Computed values

[r2SCAN with HSE06 band edges] Zn₂TeS (Cm), S-on-Te antisite defect (STe), Wyckoff position 2a at (0.67, 0, 0.53), chemical potentials most favourable to the defect: charge-state 0 formation energy (E_F at the VB maximum) = 0.22 eV
[r2SCAN with HSE06 band edges] ZnMg₂O₃ (Cmc2₁), N incorporated on the O sublattice (NO), Wyckoff position 4a at (0, 0.33, 0.89), chemical potentials most favourable to the defect: charge-state +2 formation energy (E_F at the VB maximum) = 1.94 eV, charge-state 0 formation energy (E_F at the VB maximum) = 3.01 eV, charge-state -1 formation energy (E_F at the VB maximum) = 5.59 eV
[r2SCAN with HSE06 band edges] CuCaP (P6₃/mmc), Co incorporated on the Cu sublattice (CoCu), in the growth regime where the defect forms most readily (remark: further charges may be stable): charge-state -1 formation energy (E_F at the VB maximum) = 0.70 eV, charge-state -2 formation energy (E_F at the VB maximum) = 1.42 eV
[r2SCAN with HSE06 band edges] CaSe₂O₅ (Pbca), C incorporated on the O sublattice (CO), Wyckoff 8c, x = 0.21, y = 0.21, z = 0.01, in the chemical potential limit that most favors the defect (remark: further charges may be stable): charge-state -2 formation energy (E_F at the VB maximum) = 11.93 eV
[r2SCAN with HSE06 band edges] argutite (GeO₂), Ge monovacancy (VGe), in the growth regime where the defect forms most readily: charge-state +1 formation energy (E_F at the VB maximum) = 7.62 eV, charge-state 0 formation energy (E_F at the VB maximum) = 8.74 eV, charge-state -3 formation energy (E_F at the VB maximum) = 13.96 eV, charge-state -4 formation energy (E_F at the VB maximum) = 16.52 eV
[r2SCAN with HSE06 band edges] HgCdO2 (R-3m), interstitial Hg, in equilibrium with the phases into which the crystal would decompose (remark: further charges may be stable): charge-state +1 formation energy (E_F at the VB maximum) = 1.78 eV, charge-state 0 formation energy (E_F at the VB maximum) = 2.94 eV
[r2SCAN+rVV10 with HSE06 band edges] Hg2CdSe3 (Cc), Hg vacancy, site 4a at 0.0 0.08 0.0, in the growth that favours it most (remark: further charges may be stable): charge-state +2 formation energy (E_F at the VB maximum) = 1.25 eV, charge-state 0 formation energy (E_F at the VB maximum) = 1.53 eV, charge-state -2 formation energy (E_F at the VB maximum) = 2.06 eV
[r2SCAN with HSE06 band edges] In₂Cu₂Se₃S (C2), In monovacancy (VIn), in the growth regime where the defect forms most readily (remark: further charges may be stable): charge-state +1 formation energy (E_F at the VB maximum) = 2.38 eV, charge-state 0 formation energy (E_F at the VB maximum) = 2.22 eV, charge-state -1 formation energy (E_F at the VB maximum) = 2.37 eV, charge-state -2 formation energy (E_F at the VB maximum) = 3.10 eV, charge-state -3 formation energy (E_F at the VB maximum) = 3.75 eV
[r2SCAN+rVV10 with HSE06 band edges] C₂₀H₄₄Li₂N₄ (P1̄), Li monovacancy (VLi), in equilibrium with the host's decomposition products: charge-state 0 formation energy (E_F at the VB maximum) = 1.11 eV, charge-state -1 formation energy (E_F at the VB maximum) = 2.74 eV
[r2SCAN with HSE06 band edges] ZnMg₃O₄ (Cmmm), N incorporated on the O sublattice (NO), Wyck. 4h, x/a = 0.25, y/b = 0, z/c = 0.5, allowed chemical potentials that minimize the defect's E_f: charge-state 0 formation energy (E_F at the VB maximum) = 3.17 eV, charge-state -1 formation energy (E_F at the VB maximum) = 5.37 eV
[r2SCAN with HSE06 band edges] Cu2MgSiSe4 (Pmn21), Cr on Mg's site, in the growth that favours it most (remark: further charges may be stable): charge-state 0 formation energy (E_F at the VB maximum) = 0.92 eV, charge-state -1 formation energy (E_F at the VB maximum) = 2.29 eV
[r2SCAN with HSE06 band edges] MoHfMgO₆ (P4₂nm), O monovacancy (VO), Wyckoff 4c, x = 0.21, y = 0.21, z = 0.17, in the chemical potential limit that most favors the defect (remark: further charges may be stable): charge-state +2 formation energy (E_F at the VB maximum) = -3.56 eV, charge-state +1 formation energy (E_F at the VB maximum) = -1.36 eV